SevenNet-0+D3(BJ) (machine-learned potential) predicts that InGaSSe in R3m has a conventional cell volume (hexagonal axes) of 306.0 Å³ and a number of formula units Z of 3.

r²SCAN+rVV10 predicts that Zr$_2$Au$_3$ intermetallic in P4/nmm has a cell volume of 189.8 Å³, a number of atoms in the cell of 10 and a volume per atom of 18.98 Å³.

PBEsol gives Ru2PtPdNi4 in Pmm2 a cell volume (8 atoms) of 98.45 Å³.

r²SCAN+rVV10 predicts that Sc$_2$TaCo$_3$ intermetallic in Cmmm has a unit cell volume of 179.9 Å³, a number of atoms in the cell of 12 and a volume per atom of 14.99 Å³.

rigid-ion Morse (force field) gives the barium aluminum zirconium oxide BaAl$_2$ZrO$_6$ in I-42m a cell volume V (20 atoms) of 216.6 Å³ and a volume per atom of 10.83 Å³.

r2SCAN gives YFeCo intermetallic in Imma a unit cell volume (12 atoms) of 193.4 Å³.

r²SCAN+rVV10 predicts that MgB2C2 in Pnnm has a volume of the unit cell of 91.30 Å³ and a number of atoms in the cell of 10.

HSE06 gives SrZrTeO6 in P312 a cell volume of 133.8 Å³, a number of atoms in the cell of 9 and a volume per atom of 14.87 Å³.